DFT results

According to DFT-r2SCAN, Hf2Ni5Ir (space group Pbam) has a unit-cell volume of 209.9 Å³, a number of formula units Z of 2 and a volume per atom of 13.12 Å³. According to DFT-PBE, rock-salt ZnO (space group Fm-3m) has a unit cell volume of 81.65 Å³, a number of formula units Z of 4 and a volume per atom of 10.21 Å³. According to DFT-r2SCAN, RaPtSi (space group P21/c) has a cell volume V of 327.6 Å³, a number of formula units Z of 4 and a volume per atom of 27.30 Å³. According to DFT-r2SCAN, TiRu (space group Imma) has a conventional cell volume (Z = 4) of 117.1 Å³ and a volume per atom of 14.63 Å³. According to DFT-r2SCAN, Ga$_{3}$Zn$_{3}$Mg$_{10}$ (space group #189) has a volume of the unit cell (16 atoms) of 313.3 Å³. At the DFT-PBEsol level, La2NbAg (space group P4/nmm) shows a conventional cell volume of 623.8 Å³ and a number of formula units Z of 6. According to SevenNet-0 (machine-learned potential), WZr2TiSi4 (space group Pm) has a unit cell volume of 129.0 Å³ and a number of atoms in the cell of 8. According to PET-OMat-S (machine-learned potential), Al$_{3}$Mg$_{4}$AgBa$_{2}$ (space group #115) has a unit cell volume of 278.4 Å³, a number of atoms in the cell of 10 and a volume per atom of 27.84 Å³. According to AM05, MoW$_{4}$NbC$_{6}$ (space group #187) has a unit-cell volume (Z = 1) of 124.6 Å³. At the DFT-r2SCAN level, Ir$_{3}$CoYb$_{2}$ (space group #166) shows a unit cell volume (hexagonal axes, Z = 3) of 304.2 Å³ and a volume per atom of 16.90 Å³. According to r²SCAN+rVV10, BaLa2PtTe5 (space group P4/mbm) has a unit cell volume of 597.8 Å³ and a number of formula units Z of 2. At the DFT-r2SCAN level, Nb$_{2}$Sr$_{6}$O$_{11}$ (space group #1) shows a unit cell volume (38 atoms) of 585.6 Å³ and a volume per atom of 15.41 Å³. According to PW91, cubic PbHfO3 (space group Pm-3m) has a volume of the unit cell of 71.76 Å³ and a number of atoms in the cell of 5. According to PET-OMat-S (machine-learned potential), LiC (space group Fm-3m) has a cell volume V of 76.90 Å³ and a number of formula units Z of 4. According to DFT-r2SCAN, costibite CoSbS (space group Pmn21) has a unit cell volume (6 atoms) of 102.1 Å³ and a volume per atom of 17.02 Å³. At the DFT-r2SCAN level, Zn$_{6}$Sm$_{2}$Ge$_{3}$ (space group #189) shows a cell volume of 200.3 Å³, a number of atoms in the cell of 11 and a volume per atom of 18.21 Å³. According to DFT-r2SCAN, CrPbTeO$_{6}$ (space group #5) has a cell volume V of 246.2 Å³, a number of formula units Z of 2 and a volume per atom of 13.68 Å³. According to DFT-r2SCAN, Ta$_{7}$Ge (space group #200) has a volume of the conventional unit cell of 142.1 Å³ and a number of atoms in the cell of 8. According to HSE06+D3, chalcopyrite SnZnAs$_{2}$ (space group #122) has a unit-cell volume of 390.9 Å³ and a number of formula units Z of 4. According to optPBE-vdW, Sn$_{3}$Np (space group #221) has a unit cell volume (Z = 1) of 103.0 Å³. At the DFT-HSE06 level, Ba$_{2}$Sb$_{2}$O$_{5}$ (space group #14) shows a unit cell volume (18 atoms) of 328.2 Å³. At the r²SCAN+rVV10 level, VYSe$_{4}$ (space group #2) shows a conventional cell volume (Z = 2) of 330.2 Å³. According to DFT-PBEsol, Be$_{3}$MgGe$_{4}$P$_{8}$ (space group #5) has a cell volume V of 589.0 Å³ and a number of formula units Z of 2. According to DFT-r2SCAN, Ru$_{6}$La$_{2}$CaP$_{6}$ (space group #71) has a unit cell volume of 522.9 Å³ and a number of formula units Z of 2. At the r²SCAN+rVV10 level, Tl$_{2}$Cd$_{3}$C$_{4}$N$_{8}$ (space group #12) shows a cell volume V of 509.7 Å³, a number of formula units Z of 2 and a volume per atom of 14.99 Å³. At the SCAN level, Li2CdSiTe4 (space group I-42m) shows a unit-cell volume of 484.1 Å³ and a number of formula units Z of 2. According to PET-OMAD-S (machine-learned potential), SnMg$_{2}$SiN$_{4}$ (space group #82) has a unit cell volume of 196.0 Å³ and a number of formula units Z of 2. At the SevenNet-0+D3(BJ) (machine-learned potential) level, TaIn$_{2}$SbO$_{8}$ (space group #8) shows a unit-cell volume of 312.3 Å³ and a number of atoms in the cell of 24. According to WC, zinc-blende GaP (space group F-43m) has a unit cell volume (8 atoms) of 164.8 Å³ and a volume per atom of 20.60 Å³. According to r²SCAN+rVV10, RaThBr6 (space group Cmme) has a cell volume V (32 atoms) of 1093 Å³. According to PET-OMat-S (machine-learned potential), Zn$_{3}$Be$_{2}$S$_{2}$Se$_{3}$ (space group #160) has a unit-cell volume (hexagonal axes, Z = 3) of 593.6 Å³. At the optB86b-vdW level, InBiSe$_{3}$ (space group #160) shows a volume of the unit cell (hexagonal axes, 15 atoms) of 407.9 Å³.